Y4Rh9Si5 in R-3m by DFT-r2SCAN (remark: metallic, and in good metals electrons carry most of the heat) => Pugh's ratio B/G 2.03, longitudinal wave speed c_L 6.01 km/s, transverse elastic wave velocity v_t 3.27 km/s, v_m 3.65 km/s, Debye temperature 429 K, glass limit of κ_lat 1.1 W/m-K
BaLaAuSi₃ in Fmmm by DFT-r2SCAN (remark: metallic, and in good metals electrons carry most of the heat) => Pugh's ratio B/G 1.55, longitudinal wave speed c_L 4.69 km/s, transverse elastic wave velocity v_t 2.77 km/s, v_m 3.06 km/s, Debye temperature 316 K, glass limit of κ_lat 0.68 W/m-K
YCBr in C2/m by r²SCAN+rVV10 (remark: metallic, and in good metals electrons carry most of the heat) => Pugh's ratio B/G 1.87, longitudinal wave speed c_L 3.55 km/s, transverse elastic wave velocity v_t 1.98 km/s, v_m 2.21 km/s, Debye temperature 237 K, glass limit of κ_lat 0.54 W/m-K
LaNi₂Zn₉ in I4₁/amd by DFT-r2SCAN (remark: metallic, and in good metals electrons carry most of the heat) => Pugh's ratio B/G 2.30, longitudinal wave speed c_L 4.58 km/s, transverse elastic wave velocity v_t 2.40 km/s, v_m 2.69 km/s, Debye temperature 324 K, glass limit of κ_lat 0.86 W/m-K
HfPdAu₄ in C2/m by DFT-r2SCAN (remark: metallic, and in good metals electrons carry most of the heat) => Pugh's ratio B/G 3.63, longitudinal wave speed c_L 3.68 km/s, transverse elastic wave velocity v_t 1.65 km/s, v_m 1.86 km/s, Debye temperature 215 K, glass limit of κ_lat 0.58 W/m-K
Zr₆MnAu in I4/mmm by DFT-r2SCAN (remark: metallic, and in good metals electrons carry most of the heat) => Pugh's ratio B/G 2.95, longitudinal wave speed c_L 4.32 km/s, transverse elastic wave velocity v_t 2.09 km/s, v_m 2.35 km/s, Debye temperature 252 K, glass limit of κ_lat 0.62 W/m-K
BaPtZn₂ in Cmcm by DFT-r2SCAN (remark: metallic, and in good metals electrons carry most of the heat) => Pugh's ratio B/G 2.44, longitudinal wave speed c_L 3.19 km/s, transverse elastic wave velocity v_t 1.64 km/s, v_m 1.84 km/s, Debye temperature 192 K, glass limit of κ_lat 0.44 W/m-K
SnBr₄·5H₂O in C2/c by r²SCAN+rVV10 => Pugh's ratio B/G 2.20, longitudinal wave speed c_L 2.96 km/s, transverse elastic wave velocity v_t 1.57 km/s, v_m 1.76 km/s, Debye temperature 221 K, glass limit of κ_lat 0.60 W/m-K
ordered SrTe₀.₈S₀.₂ in I4/mmm by r²SCAN+rVV10 => Pugh's ratio B/G 1.55, longitudinal wave speed c_L 3.93 km/s, transverse elastic wave velocity v_t 2.32 km/s, v_m 2.57 km/s, Debye temperature 233 K, glass limit of κ_lat 0.44 W/m-K
TaFeGe in Pnma by DFT-r2SCAN (remark: metallic, and in good metals electrons carry most of the heat) => Pugh's ratio B/G 2.13, longitudinal wave speed c_L 5.05 km/s, transverse elastic wave velocity v_t 2.71 km/s, v_m 3.03 km/s, Debye temperature 370 K, glass limit of κ_lat 0.98 W/m-K
GaGeSb in R-3m by r²SCAN+rVV10 (remark: metallic, and in good metals electrons carry most of the heat) => Pugh's ratio B/G 1.64, longitudinal wave speed c_L 4.39 km/s, transverse elastic wave velocity v_t 2.55 km/s, v_m 2.83 km/s, Debye temperature 282 K, glass limit of κ_lat 0.59 W/m-K
Sr₆PdPt₂ in P3̄1m by DFT-r2SCAN (remark: metallic, and in good metals electrons carry most of the heat) => Pugh's ratio B/G 2.24, longitudinal wave speed c_L 3.03 km/s, transverse elastic wave velocity v_t 1.60 km/s, v_m 1.79 km/s, Debye temperature 159 K, glass limit of κ_lat 0.31 W/m-K